First-principles data

According to DFT (r2SCAN), monoclinic PtRh3Zr4 in #6 has an energy above hull of 10 meV/atom, a cohesive energy of 6.54 eV/atom, a states at Fermi level of 0.75 per eV per atom, an unenhanced Sommerfeld coefficient of 14.08 mJ/(mol K²), a density of 9.83 g/cm³ and a formation energy with spin-orbit coupling of -0.942 eV/atom.

According to r²SCAN+U+rVV10, orthorhombic Rh2CoF11 in #45 has an energy above hull of 114 meV/atom, a states at Fermi level of 0.57 per eV per atom, an unenhanced Sommerfeld coefficient of 18.9 mJ/(mol K²) and a density of 4.60 g/cm³.

According to PBEsol+DMFT, orthorhombic Ni4Mg2AsP3 in #38 (sheared by +5.4% between the [100] and [001] axes) has an electronic heat capacity coefficient γ of 11.29 mJ/(mol K²).

According to PET-OMAD-S (machine-learned potential), D022-TiGa3 in I4/mmm has a lowest optical phonon at the zone centre (negative if imaginary) of 113.1 cm⁻¹, a mean linear thermal expansion coefficient at 300 K of 14.28 10⁻⁶/K, a thermal expansion coefficient across the c axis at 300 K of 11.54 10⁻⁶/K, a thermal expansion coefficient along the c axis at 300 K of 19.77 10⁻⁶/K, a mean Grüneisen parameter at 300 K of 1.741 and a heat capacity at constant pressure at 300 K of 96.32 J/(mol K).

At the PBEsol+DMFT level, hexagonal Al3RuTa2 in #194 shows an electronic heat capacity coefficient γ of 11.094 mJ/(mol K²).

At the DFT (r2SCAN) level, rhombohedral CuGeAsS in #160 shows an isochoric heat capacity (50 K) of 27.2 J/(mol K), an isochoric heat capacity (100 K) of 56.8 J/(mol K), an isochoric heat capacity (200 K) of 83.2 J/(mol K), an isochoric heat capacity (298 K) of 91.6 J/(mol K), an isochoric heat capacity (600 K) of 97.6 J/(mol K) and an isochoric heat capacity (1000 K) of 98.8 J/(mol K).

According to PBEsol+DMFT, monoclinic Ti4Sc2C3 in #12 has an electronic heat capacity coefficient γ of 17.577 mJ/(mol K²).

According to PBEsol+DMFT, Ba4NiAgO8 in Cmmm (+1% uniaxial strain along [100]) has an electronic heat capacity coefficient γ of 3.81 mJ/(mol K²).